First-principles data

We ran r2SCAN meta-GGA on CaIrPdSn2 (P4/nmm) and found that its states at the Fermi level is 0.50 per eV per atom.

We ran r2SCAN meta-GGA on YbPb₃ (Pm3̄m) and found that its states at the Fermi level is 0.27 per eV per atom.